monoclinic CaNi3P2 (C2/m)
functional: DFT (r2SCAN)
states at the Fermi level: 0.54 per eV per atom

rhombohedral B2CaPd6PtSr2 (R-3m)
functional: DFT (r2SCAN)
states at the Fermi level: 0.17 per eV per atom

tetragonal MnSiY (P4/nmm)
functional: DFT (r2SCAN)
states at the Fermi level: 0.38 per eV per atom

tetragonal Fe2PtW (I-4m2)
functional: DFT (r2SCAN)
states at the Fermi level: 0.57 per eV per atom